Calculated properties

Task: estimate the PBEsol result for SnInTa$_4$C$_2$ (space group Amm2, orthorhombic).
Answer: unit cell volume 245.4 Å³ and number of atoms in the cell 16

Task: estimate the OFR2 result for Pd$_2$AsTe (space group P-6m2, hexagonal).
Answer: unit cell volume (Z = 1) 77.14 Å³

Task: estimate the r²SCAN+rVV10 result for CoSc (space group Pm-3m, cubic).
Answer: unit cell volume 30.59 Å³ and number of formula units Z 1

Task: estimate the r²SCAN result for InAuZr (space group Cmcm, orthorhombic).
Answer: unit cell volume (12 atoms) 244.9 Å³ and volume per atom 20.40 Å³

Task: estimate the r²SCAN result for Ti$_2$ScSrBa$_2$O$_9$ (space group P-3m1, trigonal).
Answer: unit cell volume 196.1 Å³ and number of atoms in the cell 15

Q: What does r²SCAN+rVV10 give for BiSnCs (space group P3m1, trigonal)?
A: The unit cell volume is 127.4 Å³, the number of atoms in the cell is 3 and the volume per atom is 42.48 Å³.

Q: What does PBEsol give for CoZnTi$_4$N$_2$ (space group Amm2, orthorhombic)?
A: The unit cell volume is 187.7 Å³, the number of formula units Z is 2 and the volume per atom is 11.73 Å³.

Task: estimate the PBEsol result for Sr3SbBr3 (space group Pm-3m).
Answer: unit cell volume (7 atoms) 256.5 Å³ and volume per atom 36.65 Å³

Task: estimate the HSE06 result for W$_3$Re$_2$Ta$_2$ (space group Cm, monoclinic).
Answer: unit cell volume 223.8 Å³, number of formula units Z 2 and volume per atom 15.98 Å³

Task: estimate the r²SCAN+rVV10 result for GaAg$_2$Li$_4$ (space group Pmma, orthorhombic).
Answer: unit cell volume (Z = 2) 242.3 Å³

Q: What does r²SCAN give for Pd$_{14}$NiMg (space group Amm2, orthorhombic)?
A: The unit cell volume (32 atoms) is 473.9 Å³.

Task: estimate the HSE06 result for Ac$_2$SrS$_2$H$_4$ (space group I4/mmm, tetragonal).
Answer: unit cell volume 341.8 Å³ and number of formula units Z 2